Within HSE06, Al2 Mg2 Mn1 S6 (C2/m) (remark: another spin order may be lower) is found to have a total spin moment of 5.00 μB per formula unit. Within r2SCAN, Be1 Ge3 Zr5 (P63/mcm) is found to have a magnetic moment of 0.00 μB/formula unit. Within r2SCAN+rVV10, Ag1 In1 Se4 Zn2 (Pmn21) is found to have a net magnetic moment of 0.00 μB/formula unit. Within r2SCAN, Ag1 As3 Si2 (Cc) is found to have a total magnetic moment of 0.00 μB/formula unit. Within r2SCAN, B4 In1 V4 (Immm) is found to have a magnetic moment of 0.00 μB per formula unit. Se4 V2 Zr1 (Cm) was studied in r2SCAN, where its net moment equals 0.00 μB/formula unit. Within r2SCAN, Hf2ZnN (P63/mmc) is found to have a total magnetic moment of 0.00 μB/formula unit. Within r2SCAN+rVV10, As16 Sr9 Te9 (Pmn21) is found to have a total spin moment of 0.00 μB/formula unit. Mn1 N2 W1 (P63/mmc) was studied in r2SCAN, where its total magnetic moment per formula unit equals 0.00 μB. Within r2SCAN, Ga1 O1 Sc3 (Pm-3m) is found to have a M_tot per f.u. of 0.00 μ_B. As4 Sc5 Te1 (Immm) was studied in r2SCAN+rVV10, where its net magnetic moment equals 0.00 μB per formula unit. titanium(II) bromide (TiBr2) (P-3m1) was studied in B3LYP (remark: it relaxed far from the starting structure; in its own antiferromagnetic order), where its total spin moment equals 0.00 μB/formula unit. N5 Sc1 Zr3 (P63/mmc) was studied in r2SCAN, where its total magnetic moment equals 0.00 μB/formula unit. Within PBEsol, FeNi6B3 (P63mc) (remark: the magnetic order is undecided) is found to have a total moment μ_tot of 2.04 μB per formula unit. As1 Cr2 K2 Se6 (C2/m) was studied in r2SCAN+rVV10, where its net moment per formula unit equals 5.00 μB. Within r2SCAN, silver zinc iodide (Ag2ZnI4) (I-42m) is found to have a total magnetic moment per formula unit of 0.00 μB. Re2 S1 Se3 (P-1) was studied in HSE06, where its magnetic moment per formula unit equals 0.00 μB. Within AM05, Hf1 Ru4 V3 (P4/mmm) (remark: another spin order may be lower) is found to have a net moment per formula unit of 1.91 μB. Within TM, V5CrFe4 (P4/mmm) (remark: doubtful) is found to have a M_tot per f.u. of 2.29 μ_B. Within r2SCAN, Ga3 S11 Te1 Y15 (P1) is found to have a net magnetic moment of 0.00 μB/formula unit. Within r2SCAN, petedunnite (CaZnSi2O6) (C2/c) is found to have a magnetic moment of 0.00 μB/formula unit. Within rev-vdW-DF2, Se1 Te1 Zr1 (P3m1) is found to have a net magnetic moment of 0.00 μB/formula unit. Within r2SCAN, Ag1 Cu1 F6 K2 (P21/c) is found to have a magnetic moment of 0.00 μB per formula unit. Within r2SCAN, Cr1 Fe2 Ru1 (I-4m2) (remark: doubtful; another spin order may be lower) is found to have a total magnetic moment per formula unit of 3.57 μB. Ca3Zn3Te2O12 (Ia-3d) was studied in r2SCAN+rVV10, where its total spin moment equals 0.00 μB/formula unit. Within r2SCAN+rVV10, cesium tetraiodogallate (CsGaI4) (I-42m) is found to have a total spin moment per formula unit of 0.00 μB. Within r2SCAN, P3 Sb1 Sn2 Zn2 (C2) is found to have a total spin moment of 0.00 μB/formula unit. Within r2SCAN, Be1 F4 Hg1 (Pmn21) is found to have a magnetic moment of 0.00 μB per formula unit. As2 Ca4 Se5 Sr2 Zn2 (R-3m) was studied in r2SCAN+rVV10, where its total moment μ_tot equals 0.00 μB per formula unit. Within r2SCAN+U, As1 Ni1 O6 Ti1 (P-31c) is found to have a total magnetic moment of 0.00 μB/formula unit. Within HSE06, Mn2CAs2O2 (C2/m) is found to have a net magnetic moment of 0.00 μB per formula unit. Cr1 N3 Nb1 V1 (P-62c) was studied in PBEsol (remark: another spin order may be lower), where its total magnetic moment equals 1.28 μB/formula unit.